Formula  Symmetry  Functional  Result
NiCrP2  P-3m1  PBEsol  cell volume V 48.49 Å³; number of atoms in the cell 4
MoSnLi2O6  R3  PBEsol  cell volume V (hexagonal axes, Z = 3) 315.8 Å³